- monoclinic manganese phosphide MnP₄ (space group Cc, #9), Hᵢ: r²SCAN with HSE06 band edges E_ZPL (hole capture, initial charge 0) 1.08 eV, relaxation energy for hole capture in charge state 0 0.38 eV, average vibrational quantum for hole capture by a center of charge 0 47 meV, lower bound on the Huang–Rhys factor S for hole capture in charge state 0 8.1, classical barrier for nonradiative hole capture in charge state 0 0.33 eV, Eem (radiative h⁺ capture, initial charge 0) 0.70 eV
- PbFCl-type YSF, Eu_Y: r²SCAN with HSE06 band edges E_ZPL (hole capture, initial charge -1) 1.53 eV, relaxation energy for hole capture in charge state -1 0.34 eV, Eem (radiative h⁺ capture, initial charge -1) 1.20 eV
- monoclinic Cu₂MgSiSe₃S (space group Cm, #8), V_Se, site 2a at 0.64 0 0.23: r²SCAN with HSE06 band edges E_ZPL (electron capture, initial charge +2) 1.48 eV, relaxation energy for electron capture in charge state +2 0.56 eV, mean phonon energy of the q → q − 1 electron-capture transition with q = +2 24 meV, lower bound on the electron–phonon coupling strength (Huang–Rhys S) for electron capture at defect charge +2 23.0, classical ΔEb for nonradiative electron capture at charge +2 0.38 eV, vertical emission energy for radiative electron capture by the +2 state 0.92 eV
- Mg4ZnO5 (space group C2/m), interstitial Zn: r²SCAN with HSE06 band edges (remark: further charges may be stable) E_ZPL (hole capture, initial charge +1) 3.84 eV, relaxation energy for hole capture in charge state +1 1.23 eV, average vibrational quantum for hole capture by a center of charge +1 71 meV, lower bound on the Huang–Rhys factor S for hole capture in charge state +1 17.2, classical barrier for nonradiative hole capture in charge state +1 1.39 eV, Eem (radiative h⁺ capture, initial charge +1) 2.61 eV
- monoclinic Ca₂P₂S₆ (space group P2₁/c, #14), As_S, site 4e at 0.27 0.69 0.95: r²SCAN with HSE06 band edges E_ZPL (electron capture, initial charge 0) 2.40 eV, relaxation energy for electron capture in charge state 0 0.60 eV, mean phonon energy of the q → q − 1 electron-capture transition with q = 0 34 meV, lower bound on the electron–phonon coupling strength (Huang–Rhys S) for electron capture at defect charge 0 17.5, classical ΔEb for nonradiative electron capture at charge 0 1.35 eV, vertical emission energy for radiative electron capture by the 0 state 1.80 eV
- tetragonal LaCuOSe (space group P4/nmm, #129), F_Se: r²SCAN with HSE06 band edges E_ZPL (hole capture, initial charge 0) 1.52 eV, relaxation energy for hole capture in charge state 0 0.73 eV, average vibrational quantum for hole capture by a center of charge 0 14 meV, lower bound on the Huang–Rhys factor S for hole capture in charge state 0 53.7, classical barrier for nonradiative hole capture in charge state 0 0.21 eV, Eem (radiative h⁺ capture, initial charge 0) 0.79 eV
- monoclinic NaCa₂IO₆ (space group P2₁/c, #14), Cl_O, site 4e at 0.26 0.73 0.43: r²SCAN with HSE06 band edges E_ZPL (hole capture, initial charge 0) 3.17 eV, relaxation energy for hole capture in charge state 0 1.42 eV, average vibrational quantum for hole capture by a center of charge 0 58 meV, lower bound on the Huang–Rhys factor S for hole capture in charge state 0 24.3, classical barrier for nonradiative hole capture in charge state 0 0.54 eV, Eem (radiative h⁺ capture, initial charge 0) 1.75 eV
- monoclinic ordered Mg₀.₅Cd₀.₅Te (space group Cm, #8), V_Cd, site 2a at 0.75 0 0.25: r²SCAN+rVV10 with HSE06 band edges E_ZPL (electron capture, initial charge -1) 1.21 eV, relaxation energy for electron capture in charge state -1 0.39 eV, mean phonon energy of the q → q − 1 electron-capture transition with q = -1 23 meV, lower bound on the electron–phonon coupling strength (Huang–Rhys S) for electron capture at defect charge -1 17.0, classical ΔEb for nonradiative electron capture at charge -1 0.43 eV, vertical emission energy for radiative electron capture by the -1 state 0.82 eV
- Na14Mg2Te9 (space group P-3), Sb on Te's site, site 6g at 0.05 0.69 0.66: r²SCAN+rVV10 with HSE06 band edges E_ZPL (hole capture, initial charge -1) 1.54 eV, relaxation energy for hole capture in charge state -1 0.45 eV, average vibrational quantum for hole capture by a center of charge -1 24 meV, lower bound on the Huang–Rhys factor S for hole capture in charge state -1 18.7, classical barrier for nonradiative hole capture in charge state -1 0.66 eV, Eem (radiative h⁺ capture, initial charge -1) 1.09 eV
- monoclinic Sr₂(CN₂)Cl₂ (space group C2/m, #12), Li_Sr: r²SCAN with HSE06 band edges (remark: further charges may be stable) E_ZPL (electron capture, initial charge 0) 4.01 eV, relaxation energy for electron capture in charge state 0 0.96 eV, mean phonon energy of the q → q − 1 electron-capture transition with q = 0 53 meV, lower bound on the electron–phonon coupling strength (Huang–Rhys S) for electron capture at defect charge 0 17.9, classical ΔEb for nonradiative electron capture at charge 0 2.43 eV, vertical emission energy for radiative electron capture by the 0 state 3.05 eV
- monoclinic ordered MgTe₀.₅Se₀.₅ (space group Cm, #8), N_Se, site 2a at 0.18 0 0.05: r²SCAN+rVV10 with HSE06 band edges (remark: further charges may be stable) E_ZPL (electron capture, initial charge 0) 2.48 eV, relaxation energy for electron capture in charge state 0 0.69 eV, mean phonon energy of the q → q − 1 electron-capture transition with q = 0 21 meV, lower bound on the electron–phonon coupling strength (Huang–Rhys S) for electron capture at defect charge 0 32.4, classical ΔEb for nonradiative electron capture at charge 0 1.15 eV, vertical emission energy for radiative electron capture by the 0 state 1.79 eV
- Ba3SiO5 (space group I4/mcm), O vacancy, site 4c at 0 0 0: r²SCAN with HSE06 band edges (remark: further charges may be stable) E_ZPL (hole capture, initial charge +1) 2.52 eV, relaxation energy for hole capture in charge state +1 0.77 eV, average vibrational quantum for hole capture by a center of charge +1 43 meV, lower bound on the Huang–Rhys factor S for hole capture in charge state +1 18.1, classical barrier for nonradiative hole capture in charge state +1 0.99 eV, Eem (radiative h⁺ capture, initial charge +1) 1.74 eV
- bixbyite Dy₂O₃, Moᵢ: DD-RSH-CAM (remark: further charges may be stable) E_ZPL (hole capture, initial charge +2) 4.08 eV, relaxation energy for hole capture in charge state +2 1.07 eV, average vibrational quantum for hole capture by a center of charge +2 56 meV, lower bound on the Huang–Rhys factor S for hole capture in charge state +2 19.1, classical barrier for nonradiative hole capture in charge state +2 2.12 eV, Eem (radiative h⁺ capture, initial charge +2) 3.01 eV
- tetragonal strontium gallium niobium oxide Sr₂GaNbO₆ (space group I4/m, #87), Li_Sr: r²SCAN with HSE06 band edges (remark: further charges may be stable) E_ZPL (electron capture, initial charge 0) 4.28 eV, relaxation energy for electron capture in charge state 0 1.19 eV, mean phonon energy of the q → q − 1 electron-capture transition with q = 0 54 meV, lower bound on the electron–phonon coupling strength (Huang–Rhys S) for electron capture at defect charge 0 21.8, classical ΔEb for nonradiative electron capture at charge 0 2.01 eV, vertical emission energy for radiative electron capture by the 0 state 3.09 eV
- CsNaTe (space group P4/nmm), Cs vacancy: r²SCAN+rVV10 with HSE06 band edges (remark: further charges may be stable) E_ZPL (electron capture, initial charge 0) 2.35 eV, relaxation energy for electron capture in charge state 0 0.45 eV, mean phonon energy of the q → q − 1 electron-capture transition with q = 0 15 meV, lower bound on the electron–phonon coupling strength (Huang–Rhys S) for electron capture at defect charge 0 30.4, classical ΔEb for nonradiative electron capture at charge 0 2.02 eV, vertical emission energy for radiative electron capture by the 0 state 1.90 eV
- Li2Mg2P3O9N (space group P213), C on O's site, site 12b at -0.01 0.63 0.1: r²SCAN with HSE06 band edges E_ZPL (hole capture, initial charge -1) 4.35 eV, relaxation energy for hole capture in charge state -1 1.59 eV, average vibrational quantum for hole capture by a center of charge -1 72 meV, lower bound on the Huang–Rhys factor S for hole capture in charge state -1 22.0, classical barrier for nonradiative hole capture in charge state -1 1.21 eV, Eem (radiative h⁺ capture, initial charge -1) 2.77 eV